DFT results

r2SCAN + SOC predicts that holes in Zn4TeSe3 (P-43m) has a (PF/τ)_max (600 K, abs(S) ≥ 100 μV/K) of 20 ×10¹⁰ W/(m K² s).
r2SCAN + SOC predicts that electrons in Ti2SnO6 (P-31m) has a highest power factor normalised by the relaxation time at room temperature of 7.7 ×10¹⁰ W/(m K² s), a highest power factor normalised by the relaxation time at 600 K of 21 ×10¹⁰ W/(m K² s) and a highest power factor normalised by the relaxation time at 900 K of 38 ×10¹⁰ W/(m K² s).
r2SCAN + SOC predicts that electrons in BaSr(SeO4)2 (R-3) has a highest power factor normalised by the relaxation time at room temperature of 3.0 ×10¹⁰ W/(m K² s), a highest power factor normalised by the relaxation time at 600 K of 8.2 ×10¹⁰ W/(m K² s) and a highest power factor normalised by the relaxation time at 900 K of 14 ×10¹⁰ W/(m K² s).
r2SCAN + SOC gives electrons in Cs3ZnH5 (I4/mcm) a highest power factor normalised by the relaxation time at room temperature of 11 ×10¹⁰ W/(m K² s), a highest power factor normalised by the relaxation time at 600 K of 33 ×10¹⁰ W/(m K² s) and a highest power factor normalised by the relaxation time at 900 K of 60 ×10¹⁰ W/(m K² s).
HSE06 + SOC predicts that holes in MgTi4(PO4)6 (R-3) has a highest power factor normalised by the relaxation time at room temperature of 7.3 ×10¹⁰ W/(m K² s), a highest power factor normalised by the relaxation time at 600 K of 10 ×10¹⁰ W/(m K² s) and a highest power factor normalised by the relaxation time at 900 K of 11 ×10¹⁰ W/(m K² s).
HSE06 + SOC predicts that electrons in Y4MgSe7 (Cm) has a highest power factor normalised by the relaxation time at room temperature of 4.4 ×10¹⁰ W/(m K² s), a highest power factor normalised by the relaxation time at 600 K of 9.9 ×10¹⁰ W/(m K² s) and a highest power factor normalised by the relaxation time at 900 K of 15 ×10¹⁰ W/(m K² s).
HSE06 + SOC predicts that electrons in CuSi2P3 (Imm2) has a (PF/τ)_max (300 K, abs(S) ≥ 100 μV/K) of 8.0 ×10¹⁰ W/(m K² s) and a (PF/τ)_max (600 K, abs(S) ≥ 100 μV/K) of 36 ×10¹⁰ W/(m K² s).
r2SCAN + SOC predicts that holes in Sr3AlSb3 (Cmce) (remark: The undoped crystal's own electrons and holes change the coefficient by 10 μV/K or more up to 10¹⁹ per cm³ at 900 K, and the second set's often at heavier doping and lower temperature too. Those values hang on the gap, and on giving electrons and holes the same relaxation time. r2SCAN usually makes a gap too narrow. HSE06 gives these bands a gap of 0.83 eV) has a highest power factor normalised by the relaxation time at room temperature of 5.3 ×10¹⁰ W/(m K² s), a highest power factor normalised by the relaxation time at 600 K of 13 ×10¹⁰ W/(m K² s) and a highest power factor normalised by the relaxation time at 900 K of 18 ×10¹⁰ W/(m K² s).
HSE06 + SOC gives electrons in PbO (Pnma) a highest power factor normalised by the relaxation time at room temperature of 9.2 ×10¹⁰ W/(m K² s), a highest power factor normalised by the relaxation time at 600 K of 28 ×10¹⁰ W/(m K² s) and a highest power factor normalised by the relaxation time at 900 K of 49 ×10¹⁰ W/(m K² s).
HSE06 + SOC gives electrons in Na2SiO3 (Cmc2_1) a highest power factor normalised by the relaxation time at room temperature of 2.9 ×10¹⁰ W/(m K² s), a highest power factor normalised by the relaxation time at 600 K of 8.1 ×10¹⁰ W/(m K² s) and a highest power factor normalised by the relaxation time at 900 K of 15 ×10¹⁰ W/(m K² s).
r2SCAN + SOC gives electrons in AgZnF3 (Pm-3m) a highest power factor normalised by the relaxation time at room temperature of 2.8 ×10¹⁰ W/(m K² s), a highest power factor normalised by the relaxation time at 600 K of 7.7 ×10¹⁰ W/(m K² s) and a highest power factor normalised by the relaxation time at 900 K of 14 ×10¹⁰ W/(m K² s).
HSE06 + SOC predicts that electrons in CsNa2Cl3·2H2O (C2/c) has a highest power factor normalised by the relaxation time at room temperature of 2.7 ×10¹⁰ W/(m K² s), a highest power factor normalised by the relaxation time at 600 K of 7.5 ×10¹⁰ W/(m K² s) and a highest power factor normalised by the relaxation time at 900 K of 13 ×10¹⁰ W/(m K² s).
r2SCAN + SOC gives holes in YSb3S6 (P21/m) (remark: The undoped crystal's own electrons and holes change the coefficient by 10 μV/K or more up to 10¹⁸ per cm³ at 900 K, and the second set's often at heavier doping and lower temperature too. Those values hang on the gap, and on giving electrons and holes the same relaxation time. r2SCAN usually makes a gap too narrow. HSE06 gives these bands a gap of 1.49 eV) a highest power factor normalised by the relaxation time at room temperature of 5.9 ×10¹⁰ W/(m K² s), a highest power factor normalised by the relaxation time at 600 K of 10 ×10¹⁰ W/(m K² s) and a highest power factor normalised by the relaxation time at 900 K of 13 ×10¹⁰ W/(m K² s).
HSE06 + SOC gives electrons in Ag2SnTeSe2 (Cmc2_1) a (PF/τ)_max (900 K, abs(S) ≥ 100 μV/K) of 5.4 ×10¹⁰ W/(m K² s).
HSE06 + SOC gives electrons in CoAsO4 (I41md) a (PF/τ)_max (300 K, abs(S) ≥ 100 μV/K) of 2.8 ×10¹⁰ W/(m K² s).
HSE06 + SOC predicts that holes in Ca5Si2N6 (C2/m) has a highest power factor normalised by the relaxation time at room temperature of 11 ×10¹⁰ W/(m K² s), a highest power factor normalised by the relaxation time at 600 K of 19 ×10¹⁰ W/(m K² s) and a highest power factor normalised by the relaxation time at 900 K of 21 ×10¹⁰ W/(m K² s).
HSE06 + SOC gives electrons in ZnGaAlTe4 (I-4) a (PF/τ)_max (300 K, abs(S) ≥ 100 μV/K) of 2.4 ×10¹⁰ W/(m K² s) and a (PF/τ)_max (600 K, abs(S) ≥ 100 μV/K) of 11 ×10¹⁰ W/(m K² s).
r2SCAN + SOC gives electrons in Ba2ZnAs2 (Ibam) (remark: The undoped crystal's own electrons and holes change the coefficient by 10 μV/K or more up to 10¹⁹ per cm³ at 900 K, and the second set's often at heavier doping and lower temperature too. Those values hang on the gap, and on giving electrons and holes the same relaxation time. r2SCAN usually makes a gap too narrow. HSE06 gives these bands a gap of 1.11 eV) a highest power factor normalised by the relaxation time at room temperature of 9.8 ×10¹⁰ W/(m K² s), a highest power factor normalised by the relaxation time at 600 K of 33 ×10¹⁰ W/(m K² s) and a highest power factor normalised by the relaxation time at 900 K of 58 ×10¹⁰ W/(m K² s).
HSE06 + SOC predicts that electrons in Cu4Mo5O17 (P-1) (remark: The electrons are so heavy that they may hop rather than move in bands, which the calculation assumes) has a highest power factor normalised by the relaxation time at room temperature of 4.3 ×10¹⁰ W/(m K² s), a highest power factor normalised by the relaxation time at 600 K of 5.0 ×10¹⁰ W/(m K² s) and a highest power factor normalised by the relaxation time at 900 K of 5.7 ×10¹⁰ W/(m K² s).
r2SCAN + SOC predicts that holes in PbZr3O8 (I-42m) has a highest power factor normalised by the relaxation time at room temperature of 21 ×10¹⁰ W/(m K² s), a highest power factor normalised by the relaxation time at 600 K of 39 ×10¹⁰ W/(m K² s) and a highest power factor normalised by the relaxation time at 900 K of 46 ×10¹⁰ W/(m K² s).
HSE06 + SOC predicts that electrons in Ba2Zn2P2O (C2/m) has a highest power factor normalised by the relaxation time at room temperature of 3.3 ×10¹⁰ W/(m K² s), a highest power factor normalised by the relaxation time at 600 K of 9.0 ×10¹⁰ W/(m K² s) and a highest power factor normalised by the relaxation time at 900 K of 16 ×10¹⁰ W/(m K² s).
HSE06 + SOC predicts that electrons in BaZn3V2O8(OH)2 (R-3m) has a highest power factor normalised by the relaxation time at room temperature of 14 ×10¹⁰ W/(m K² s), a highest power factor normalised by the relaxation time at 600 K of 14 ×10¹⁰ W/(m K² s) and a highest power factor normalised by the relaxation time at 900 K of 13 ×10¹⁰ W/(m K² s).
r2SCAN + SOC gives holes in Ga2AlN3 (Imm2) a highest power factor normalised by the relaxation time at room temperature of 26 ×10¹⁰ W/(m K² s), a highest power factor normalised by the relaxation time at 600 K of 68 ×10¹⁰ W/(m K² s) and a highest power factor normalised by the relaxation time at 900 K of 110 ×10¹⁰ W/(m K² s).
r2SCAN + SOC gives electrons in perovskite CaHfO3 a (PF/τ)_max (300 K, abs(S) ≥ 100 μV/K) of 7.7 ×10¹⁰ W/(m K² s).
r2SCAN + SOC predicts that electrons in As2TeSe2 (R-3m) (remark: The undoped crystal's own electrons and holes change the coefficient by 10 μV/K or more up to 10¹⁹ per cm³ at 600 K and up to 10¹⁹ at 900 K, and the second set's often at heavier doping and lower temperature too. Those values hang on the gap, and on giving electrons and holes the same relaxation time. r2SCAN usually makes a gap too narrow. HSE06 gives these bands a gap of 0.52 eV) has a (PF/τ)_max (300 K, abs(S) ≥ 100 μV/K) of 7.3 ×10¹⁰ W/(m K² s).
HSE06 + SOC gives electrons in Mg6GeO8 (Fm-3m) a highest power factor normalised by the relaxation time at room temperature of 2.5 ×10¹⁰ W/(m K² s), a highest power factor normalised by the relaxation time at 600 K of 7.0 ×10¹⁰ W/(m K² s) and a highest power factor normalised by the relaxation time at 900 K of 13 ×10¹⁰ W/(m K² s).
r2SCAN + SOC predicts that holes in La3SbO7 (Cmcm) has a highest power factor normalised by the relaxation time at room temperature of 8.2 ×10¹⁰ W/(m K² s), a highest power factor normalised by the relaxation time at 600 K of 13 ×10¹⁰ W/(m K² s) and a highest power factor normalised by the relaxation time at 900 K of 14 ×10¹⁰ W/(m K² s).
r2SCAN + SOC gives holes in Ba4Ti3O10 (I4/mmm) a highest power factor normalised by the relaxation time at room temperature of 18 ×10¹⁰ W/(m K² s), a highest power factor normalised by the relaxation time at 600 K of 34 ×10¹⁰ W/(m K² s) and a highest power factor normalised by the relaxation time at 900 K of 43 ×10¹⁰ W/(m K² s).
r2SCAN + SOC gives holes in BaAgVS4 (P21/m) (remark: The undoped crystal's own electrons and holes change the coefficient by 10 μV/K or more up to 10¹⁸ per cm³ at 900 K, and the second set's often at heavier doping and lower temperature too. Those values hang on the gap, and on giving electrons and holes the same relaxation time. r2SCAN usually makes a gap too narrow) a highest power factor normalised by the relaxation time at room temperature of 11 ×10¹⁰ W/(m K² s).
r2SCAN + SOC predicts that electrons in Mg2ZnO3 (Cmc2_1) has a highest power factor normalised by the relaxation time at room temperature of 2.4 ×10¹⁰ W/(m K² s), a highest power factor normalised by the relaxation time at 600 K of 6.7 ×10¹⁰ W/(m K² s) and a highest power factor normalised by the relaxation time at 900 K of 12 ×10¹⁰ W/(m K² s).
r2SCAN + SOC predicts that electrons in Rb2KInF6 (P2_1/c) has a highest power factor normalised by the relaxation time at room temperature of 3.2 ×10¹⁰ W/(m K² s), a highest power factor normalised by the relaxation time at 600 K of 8.7 ×10¹⁰ W/(m K² s) and a highest power factor normalised by the relaxation time at 900 K of 16 ×10¹⁰ W/(m K² s).
HSE06 + SOC predicts that holes in SrTaF7 (P21/m) (remark: The holes are so heavy that they may hop rather than move in bands, which the calculation assumes) has a highest power factor normalised by the relaxation time at room temperature of 8.2 ×10¹⁰ W/(m K² s), a highest power factor normalised by the relaxation time at 600 K of 15 ×10¹⁰ W/(m K² s) and a highest power factor normalised by the relaxation time at 900 K of 15 ×10¹⁰ W/(m K² s).